Simulation summary

At the r2SCAN level, the beryllium tungsten nitride Be$_{3}$WN$_{4}$ (space group Pmc2$_{1}$) shows a unit cell volume (16 atoms) of 139.0 Å³.
At the PBEsol level, GeSiS4 (space group I-4) shows a unit cell volume of 270.1 Å³ and a number of atoms in the cell of 12.
At the r2SCAN+rVV10 level, PoTe2 (space group P-3m1) shows a unit cell volume of 106.2 Å³ and a number of atoms in the cell of 3.
According to revPBE+D3, CuHg(SeO$_{3}$)$_{2}$ (space group P2$_{1}$/c) has a unit cell volume of 593.6 Å³ and a number of formula units Z of 4.
At the rev-vdW-DF2 level, Ni3S2 (space group R32) shows a unit cell volume (hexagonal axes, Z = 3) of 199.0 Å³.
According to r2SCAN, La2NSeF (space group P3m1) has a unit cell volume (Z = 1) of 108.0 Å³.
According to r2SCAN+rVV10, the palladium bismuth selenide Pd$_{2}$BiSe (space group P-6m2) has a unit cell volume of 81.44 Å³ and a number of atoms in the cell of 4.
According to r2SCAN, the lanthanum lutetium scandium oxide LaLuSc$_{2}$O$_{6}$ (space group Pmc2$_{1}$) has a unit cell volume (20 atoms) of 252.2 Å³.
According to r2SCAN, the calcium palladium vanadium oxide Ca$_{2}$PdV$_{2}$O$_{8}$ (space group P-1) has a unit cell volume of 175.2 Å³ and a number of formula units Z of 1.
According to r2SCAN+rVV10, K$_{2}$GeP$_{2}$ (space group Ibam) has a unit cell volume (Z = 4) of 557.0 Å³ and a volume per atom of 27.85 Å³.
At the r2SCAN level, the copper nickel manganese oxide CuNiMnO$_{4}$ (space group Imma) shows a unit cell volume (Z = 4) of 277.5 Å³.
At the r2SCAN level, Bi$_{2}$Hg$_{3}$S$_{2}$Cl$_{8}$ (space group C2/m) shows a unit cell volume of 820.5 Å³, a number of formula units Z of 2 and a volume per atom of 27.35 Å³.